DFT results

MnP-type WP in Pnma by r²SCAN+rVV10 → unit cell volume 115.5 Å³, number of atoms in the cell 8
MoTaAlC in P63mc by r²SCAN+SOC → volume of the conventional unit cell 110.0 Å³, number of atoms in the cell 8
Sc3SbTe3 in P2/m by r²SCAN+rVV10 → cell volume (Z = 2) 402.6 Å³
RbBrCl2 in P63/mmc by HSE06+D3 → unit cell volume 235.4 Å³, number of atoms in the cell 8